r2SCAN+D4 predicts that chalcopyrite lithium indium telluride has a unit-cell volume of 525.9 Å³ and a number of formula units Z of 4. r2SCAN+rVV10 predicts that the bismuth scandium selenide BiScSe₃ (space group P2₁/m, No. 11) has a unit-cell volume of 282.0 Å³, a number of formula units Z of 2 and a volume per atom of 28.20 Å³. PET-OMAD-S (machine-learned potential) gives CdSnAsBi (space group R3m, No. 160) a unit-cell volume (hexagonal axes) of 386.6 Å³ and a number of formula units Z of 3. DFT-r2SCAN predicts that BiAsSe (space group Pnma) has a unit-cell volume of 329.8 Å³ and a number of atoms in the cell of 12. DFT-r2SCAN predicts that Co₂Si (dicobalt silicide) (space group Fm3̄m, No. 225) has a unit-cell volume (12 atoms) of 142.7 Å³ and a volume per atom of 11.89 Å³. DFT-PBEsol predicts that intermetallic Rh₄CuAl₃ (space group Pmmm, No. 47) has a unit-cell volume of 104.7 Å³, a number of atoms in the cell of 8 and a volume per atom of 13.09 Å³. r2SCAN+SOC gives the magnesium lanthanum gold germanide MgLaAuGe₂ (space group I4̄m2, No. 119) a unit-cell volume (10 atoms) of 210.7 Å³. r2SCAN+rVV10 gives AgAuGa₂Te₂Se₂ (space group C2, No. 5) a unit-cell volume of 432.5 Å³ and a number of atoms in the cell of 16. DFT-r2SCAN predicts that Ag₂ClF₂ (space group Fddd, No. 70) has a unit-cell volume (40 atoms) of 672.9 Å³. DFT (LDA) predicts that In4Ga2Al2Sb3As5 (space group Pm) has a unit-cell volume of 433.6 Å³ and a number of formula units Z of 1. DFT-r2SCAN predicts that the zirconium iridium telluride Zr₅IrTe₃ (space group C2/m, No. 12) has a unit-cell volume (Z = 4) of 860.0 Å³. SevenNet-l3i5 (machine-learned potential) predicts that intermetallic CoCu₃Sn₄ (space group P3̄m1, No. 164) has a unit-cell volume (Z = 1) of 148.7 Å³.